Calculated properties

crystal & space group & functional & result \\
\hline
Na$_{2}$USiO$_{6}$ & P4$_{2}$/m & r2SCAN & minimum silicon–oxygen bond distance d$_{min}$ 1.64 angstrom; minimum uranium–oxygen bond distance d$_{min}$ 1.83 angstrom; minimum sodium–oxygen bond distance d$_{min}$ 2.12 angstrom \\
Ni$_{8}$GeP$_{2}$ & Immm & r2SCAN & minimum nickel–phosphorus bond distance d$_{min}$ 2.24 angstrom; minimum nickel–germanium bond distance d$_{min}$ 2.36 angstrom \\
Ru$_{2}$PdPt$_{8}$ & C2/m & r2SCAN & minimum ruthenium–platinum bond distance d$_{min}$ 2.66 angstrom; nearest-neighbour Pt–Pt distance 2.70 angstrom; minimum palladium–platinum bond distance d$_{min}$ 2.77 angstrom \\
Ni$_{3}$Co$_{2}$Sb(PO$_{4}$)$_{6}$ & P1 & r²SCAN+U & minimum phosphorus–oxygen bond distance d$_{min}$ 1.49 angstrom; minimum antimony–oxygen bond distance d$_{min}$ 1.92 angstrom; minimum nickel–oxygen bond distance d$_{min}$ 1.93 angstrom; minimum cobalt–oxygen bond distance d$_{min}$ 2.05 angstrom \\
Sc$_{2}$Pd$_{3}$Sn$_{2}$ & R3m & r2SCAN & minimum scandium–palladium bond distance d$_{min}$ 2.71 angstrom; minimum palladium–tin bond distance d$_{min}$ 2.76 angstrom \\
Bi$_{5}$Nb$_{3}$O$_{15}$ & Pnc2 & r²SCAN+rVV10 & minimum niobium–oxygen bond distance d$_{min}$ 1.77 angstrom; minimum bismuth–oxygen bond distance d$_{min}$ 2.11 angstrom \\
Cd$_{2}$OS & Cmc2$_{1}$ & r2SCAN & minimum cadmium–oxygen bond distance d$_{min}$ 2.14 angstrom; minimum cadmium–sulfur bond distance d$_{min}$ 2.56 angstrom \\
Ti$_{6}$CrRh$_{5}$ & Cmmm & r2SCAN & minimum titanium–chromium bond distance d$_{min}$ 2.61 angstrom; minimum titanium–rhodium bond distance d$_{min}$ 2.64 angstrom \\
Y$_{2}$NbIr$_{3}$ & P6$_{3}$/mmc & r2SCAN & minimum niobium–iridium bond distance d$_{min}$ 2.66 angstrom; minimum yttrium–iridium bond distance d$_{min}$ 3.02 angstrom \\
CrMnPd$_{6}$ & P4/mmm & r2SCAN & minimum chromium–palladium bond distance d$_{min}$ 2.75 angstrom; minimum manganese–palladium bond distance d$_{min}$ 2.75 angstrom; nearest-neighbour Pd–Pd distance 2.75 angstrom \\
Sc3CoAu & Fmmm & r2SCAN & minimum scandium–cobalt bond distance d$_{min}$ 2.60 angstrom; nearest-neighbour Au–Au distance 2.62 angstrom \\
MoFe$_{3}$Pt$_{12}$ & P4/mmm & r2SCAN & minimum iron–platinum bond distance d$_{min}$ 2.70 angstrom; minimum molybdenum–platinum bond distance d$_{min}$ 2.75 angstrom; nearest-neighbour Pt–Pt distance 2.75 angstrom \\
MnTaTe4 & P-3m1 & r²SCAN+rVV10 & minimum manganese–tellurium bond distance d$_{min}$ 2.69 angstrom; minimum tantalum–tellurium bond distance d$_{min}$ 2.80 angstrom \\
NbPd6Cu5 & Cmmm & r2SCAN & minimum palladium–copper bond distance d$_{min}$ 2.62 angstrom; minimum niobium–palladium bond distance d$_{min}$ 2.65 angstrom \\
MnPd$_{2}$Pt$_{8}$ & C2/m & r2SCAN & minimum manganese–platinum bond distance d$_{min}$ 2.71 angstrom; nearest-neighbour Pt–Pt distance 2.73 angstrom; minimum palladium–platinum bond distance d$_{min}$ 2.75 angstrom \\
Sr$_{3}$Au$_{3}$Sn$_{8}$ & C2/m & r2SCAN & minimum gold–tin bond distance d$_{min}$ 2.76 angstrom; nearest-neighbour Sn–Sn distance 2.96 angstrom; minimum strontium–tin bond distance d$_{min}$ 3.31 angstrom \\
Cs$_{2}$SeI & I4/mmm & r²SCAN+rVV10 & nearest-neighbour Se–Se distance 2.42 angstrom; minimum cesium–selenium bond distance d$_{min}$ 3.58 angstrom; minimum cesium–iodine bond distance d$_{min}$ 3.84 angstrom \\
Ta$_{2}$RhPd$_{6}$ & C2/m & r2SCAN & minimum tantalum–palladium bond distance d$_{min}$ 2.66 angstrom; minimum tantalum–rhodium bond distance d$_{min}$ 2.67 angstrom; nearest-neighbour Pd–Pd distance 2.68 angstrom \\
Li$_{4}$Cu$_{3}$MnO$_{8}$ & R$\bar{3}$m & r²SCAN+U & minimum manganese–oxygen bond distance d$_{min}$ 1.91 angstrom; minimum copper–oxygen bond distance d$_{min}$ 1.96 angstrom; minimum lithium–oxygen bond distance d$_{min}$ 2.07 angstrom \\
La$_{8}$Sn$_{3}$Te$_{4}$S & R$\bar{3}$m & r²SCAN+rVV10 & minimum lanthanum–sulfur bond distance d$_{min}$ 3.12 angstrom; minimum lanthanum–tin bond distance d$_{min}$ 3.18 angstrom; minimum lanthanum–tellurium bond distance d$_{min}$ 3.26 angstrom \\
C$_{8}$H$_{8}$CoN$_{4}$O$_{2}$S$_{2}$ & P2$_{1}$/c & r²SCAN+rVV10 & minimum carbon–hydrogen bond distance d$_{min}$ 1.08 angstrom; minimum carbon–nitrogen bond distance d$_{min}$ 1.17 angstrom; minimum oxygen–nitrogen bond distance d$_{min}$ 1.30 angstrom; minimum carbon–sulfur bond distance d$_{min}$ 1.63 angstrom; minimum cobalt–nitrogen bond distance d$_{min}$ 1.99 angstrom \\
BaCaGe4 & Immm & r2SCAN & nearest-neighbour Ge–Ge distance 2.52 angstrom; minimum calcium–germanium bond distance d$_{min}$ 3.23 angstrom; minimum barium–germanium bond distance d$_{min}$ 3.49 angstrom \\
HoAgSe$_{2}$ & P2$_{1}$2$_{1}$2$_{1}$ & r2SCAN & minimum silver–selenium bond distance d$_{min}$ 2.71 angstrom; minimum holmium–selenium bond distance d$_{min}$ 2.84 angstrom \\
TlCuMnBr$_{6}$ & P312 & r²SCAN+U+rVV10 & minimum copper–bromine bond distance d$_{min}$ 2.57 angstrom; minimum manganese–bromine bond distance d$_{min}$ 2.67 angstrom; minimum thallium–bromine bond distance d$_{min}$ 2.90 angstrom \\
Ba$_{4}$Mn$_{3}$O$_{7}$(BO$_{3}$) & Amm2 & r²SCAN+U & minimum boron–oxygen bond distance d$_{min}$ 1.37 angstrom; minimum manganese–oxygen bond distance d$_{min}$ 1.94 angstrom; minimum barium–oxygen bond distance d$_{min}$ 2.73 angstrom \\
TiTaMnCo & F-43m & r2SCAN & minimum tantalum–manganese bond distance d$_{min}$ 2.61 angstrom; minimum titanium–cobalt bond distance d$_{min}$ 2.61 angstrom; minimum titanium–manganese bond distance d$_{min}$ 2.61 angstrom \\
CeZnGeH & P3m1 & r2SCAN & minimum zinc–hydrogen bond distance d$_{min}$ 1.81 angstrom; minimum cerium–hydrogen bond distance d$_{min}$ 2.45 angstrom; minimum zinc–germanium bond distance d$_{min}$ 2.46 angstrom \\
C20H14Br4N6O6 & P-1 & r²SCAN+rVV10 & minimum hydrogen–oxygen bond distance d$_{min}$ 0.96 angstrom; minimum carbon–hydrogen bond distance d$_{min}$ 1.08 angstrom; minimum carbon–oxygen bond distance d$_{min}$ 1.22 angstrom; nearest-neighbour N–N distance 1.31 angstrom; minimum carbon–nitrogen bond distance d$_{min}$ 1.33 angstrom; nearest-neighbour C–C distance 1.39 angstrom \\
Rb$_{3}$Tm$_{2}$Cu$_{4}$Br$_{13}$ & Pn$\bar{3}$ & r²SCAN+rVV10 & minimum copper–bromine bond distance d$_{min}$ 2.42 angstrom; minimum thulium–bromine bond distance d$_{min}$ 2.75 angstrom; minimum rubidium–bromine bond distance d$_{min}$ 3.53 angstrom \\
manganese metatitanate & C2/m & r²SCAN+U & minimum titanium–oxygen bond distance d$_{min}$ 1.82 angstrom; minimum manganese–oxygen bond distance d$_{min}$ 2.13 angstrom \\
Mn$_{7}$FeO$_{10}$Cl$_{3}$ & Fm$\bar{3}$m & r²SCAN+U & minimum manganese–oxygen bond distance d$_{min}$ 1.86 angstrom; minimum iron–oxygen bond distance d$_{min}$ 2.03 angstrom; minimum manganese–chlorine bond distance d$_{min}$ 2.58 angstrom \\
SrCeGe$_{2}$O$_{7}$ & C2 & r2SCAN & minimum germanium–oxygen bond distance d$_{min}$ 1.74 angstrom; minimum cerium–oxygen bond distance d$_{min}$ 2.21 angstrom; minimum strontium–oxygen bond distance d$_{min}$ 2.45 angstrom \\